First-principles data

We ran DFT-r2SCAN on strontium nickel boride (SrNi₄B) in P6/mmm and found that its Sr 4d PDOS at E_F (states/eV/Sr atom) is 0.14, its Ni 3d PDOS at E_F (states/eV/Ni atom) is 0.59 and its B 2p PDOS at E_F (states/eV/B atom) is 0.18.

When VGe₂ (vanadium digermanide) in I4/mmm is calculated with DFT-r2SCAN, the V 3d PDOS at E_F (states/eV/V atom) is 0.93, the Ge 4s PDOS at E_F (states/eV/Ge atom) is 0.017 and the Ge 4p PDOS at E_F (states/eV/Ge atom) is 0.11.

We ran DFT-r2SCAN on Y4TiIr5 in P4/mmm and found that its Y 4d PDOS at E_F (states/eV/Y atom) is 0.17, its Ti 3d PDOS at E_F (states/eV/Ti atom) is 0.70 and its Ir 5d PDOS at E_F (states/eV/Ir atom) is 0.29.

We ran DFT-r2SCAN on intermetallic CaAu₃ in Pmmn and found that its Ca 3d PDOS at E_F (states/eV/Ca atom) is 0.30 and its Au 5d PDOS at E_F (states/eV/Au atom) is 0.072.

When HfAgIn in Pmmn is calculated with DFT-r2SCAN, the Hf 5d PDOS at E_F (states/eV/Hf atom) is 1.19, the Ag 4d PDOS at E_F (states/eV/Ag atom) is 0.054, the In 5s PDOS at E_F (states/eV/In atom) is 0.039 and the In 5p PDOS at E_F (states/eV/In atom) is 0.36.

When intermetallic MnAu₄Bi in P4/mmm is calculated with DFT-r2SCAN, the Mn 3d PDOS at E_F (states/eV/Mn atom) is 0.23, the Au 5d PDOS at E_F (states/eV/Au atom) is 0.061, the Bi 6s PDOS at E_F (states/eV/Bi atom) is 0.021 and the Bi 6p PDOS at E_F (states/eV/Bi atom) is 0.45.

We ran DFT-r2SCAN on CaLaCu2Si2 in P-3m1 and found that its Ca 3d PDOS at E_F (states/eV/Ca atom) is 0.18, its La 5d PDOS at E_F (states/eV/La atom) is 0.31, its La 4f PDOS at E_F (states/eV/La atom) is 0.062, its Cu 3d PDOS at E_F (states/eV/Cu atom) is 0.12 and its Si 3p PDOS at E_F (states/eV/Si atom) is 0.53.

We ran DFT-r2SCAN on RhGeO₄ in I4₁md and found that its Rh 4d PDOS at E_F (states/eV/Rh atom) is 0.37, its Ge 4s PDOS at E_F (states/eV/Ge atom) is 0.001, its Ge 4p PDOS at E_F (states/eV/Ge atom) is 0.004 and its O 2p PDOS at E_F (states/eV/O atom) is 0.092.

When tantalum copper germanide (Ta₅Cu₄Ge₄) in I4/m is calculated with DFT-r2SCAN, the Ta 5d PDOS at E_F (states/eV/Ta atom) is 0.48, the Cu 3d PDOS at E_F (states/eV/Cu atom) is 0.076, the Ge 4s PDOS at E_F (states/eV/Ge atom) is 0.010 and the Ge 4p PDOS at E_F (states/eV/Ge atom) is 0.091.

We ran DFT-r2SCAN on TiPdGe in P63mc and found that its Ti 3d PDOS at E_F (states/eV/Ti atom) is 0.43, its Pd 4d PDOS at E_F (states/eV/Pd atom) is 0.12, its Ge 4s PDOS at E_F (states/eV/Ge atom) is 0.004 and its Ge 4p PDOS at E_F (states/eV/Ge atom) is 0.097.

We ran DFT-r2SCAN on intermetallic Mg₂Au₉Zn in P4/mmm and found that its Au 5d PDOS at E_F (states/eV/Au atom) is 0.095 and its Zn 3d PDOS at E_F (states/eV/Zn atom) is 0.003.

We ran DFT-r2SCAN on intermetallic La₃ScGa₂ in Ibam and found that its La 5d PDOS at E_F (states/eV/La atom) is 0.64, its La 4f PDOS at E_F (states/eV/La atom) is 0.078, its Sc 3d PDOS at E_F (states/eV/Sc atom) is 0.71, its Ga 4s PDOS at E_F (states/eV/Ga atom) is 0.019 and its Ga 4p PDOS at E_F (states/eV/Ga atom) is 0.34.

We ran DFT-r2SCAN on Sc3Mg2Pd in Cmmm and found that its Sc 3d PDOS at E_F (states/eV/Sc atom) is 0.93 and its Pd 4d PDOS at E_F (states/eV/Pd atom) is 0.15.

We ran DFT-r2SCAN on CaY₂CuAu₂In₃ in Amm2 and found that its Ca 3d PDOS at E_F (states/eV/Ca atom) is 0.40, its Y 4d PDOS at E_F (states/eV/Y atom) is 0.72, its Cu 3d PDOS at E_F (states/eV/Cu atom) is 0.063, its Au 5d PDOS at E_F (states/eV/Au atom) is 0.059, its In 5s PDOS at E_F (states/eV/In atom) is 0.038 and its In 5p PDOS at E_F (states/eV/In atom) is 0.40.

We ran DFT-r2SCAN on WAs₂ (tungsten diarsenide) in Cmc2₁ and found that its W 5d PDOS at E_F (states/eV/W atom) is 0.40, its As 4s PDOS at E_F (states/eV/As atom) is 0.007 and its As 4p PDOS at E_F (states/eV/As atom) is 0.049.

We ran DFT-r2SCAN on intermetallic Zr₂CoPt₉ in P4/mmm and found that its Zr 4d PDOS at E_F (states/eV/Zr atom) is 0.20, its Co 3d PDOS at E_F (states/eV/Co atom) is 0.49 and its Pt 5d PDOS at E_F (states/eV/Pt atom) is 0.61.